DFT results

With LDA, we obtain for Ba2OS (space group C2/m) (P2/m order with 25% unlike pairs) (remark: doubtful: it includes the strain energy of another functional's geometry) a relative energy E_rel (reference: Pnnm ordering) of -41.72 meV atom⁻¹.